cesium copper indium chloride Cs2CuInCl6 [I4/mmm, tetragonal] | HSEsol | calculated band gap 1.98 eV
BaMg2Bi2 [P-3m1] | HSE06 | calculated band gap 1.12 eV